Mg4NiRhCo2Sb4 (#23)
functional: PBEsol+DMFT
coefficient of the T-linear term in the electronic heat capacity: 50.48 mJ/(mol K²)

Y2Co2In (#71)
functional: PBEsol+DMFT
coefficient of the T-linear term in the electronic heat capacity: 17.260 mJ/(mol K²)

YScAu (#189)
functional: DFT (r2SCAN)
convex hull distance ΔE_hull: 23 meV atom⁻¹
cohesive energy per atom: 4.57 eV/atom
Fermi-level density of states: 0.54 per eV per atom
unrenormalized Sommerfeld coefficient γ_0: 3.84 mJ/(mol K²)
volumetric mass density: 7.67 g cm⁻³
E_form (SOC): -0.750 eV/atom

Rb3Na2US6 (#12)
functional: r2SCAN+rVV10
convex hull distance ΔE_hull: 88 meV atom⁻¹
cohesive energy per atom: 3.77 eV/atom
Fermi-level density of states: 0.79 per eV per atom
unrenormalized Sommerfeld coefficient γ_0: 22.3 mJ/(mol K²)
volumetric mass density: 3.69 g cm⁻³
E_form (SOC): -1.354 eV/atom

ScHf2Co2 (#127)
functional: DFT (r2SCAN)
convex hull distance ΔE_hull: 161 meV atom⁻¹
cohesive energy per atom: 5.41 eV/atom
Fermi-level density of states: 0.93 per eV per atom
unrenormalized Sommerfeld coefficient γ_0: 10.95 mJ/(mol K²)
volumetric mass density: 10.01 g cm⁻³
E_form (SOC): -0.178 eV/atom

NaNd(SO4)2 (#2)
functional: DFT (r2SCAN)
50 K vibrational entropy: 19 J/(mol K)
100 K vibrational entropy: 68 J/(mol K)
200 K vibrational entropy: 158 J/(mol K)
298 K vibrational entropy: 230 J/(mol K)
600 K vibrational entropy: 391 J/(mol K)
1000 K vibrational entropy: 529 J/(mol K)

Li2Ge2(AsO6)(AsO4) (#146)
functional: r2SCAN, harmonic
first phonon band gap edge ratio from r2SCAN (upper/lower, 1 when there is no gap): 1.01
ZPVE (r²SCAN): 81.5 meV atom⁻¹
phonon entropy at 298 K calculated with r2SCAN: 245 J/(mol K)

Ir3ZnGa2 (P4/mmm)
functional: DFT (r2SCAN)
convex hull distance ΔE_hull: 6 meV atom⁻¹
cohesive energy per atom: 5.18 eV/atom
Fermi-level density of states: 0.17 per eV per atom
unrenormalized Sommerfeld coefficient γ_0: 2.40 mJ/(mol K²)
volumetric mass density: 15.8 g cm⁻³
E_form (SOC): -0.398 eV/atom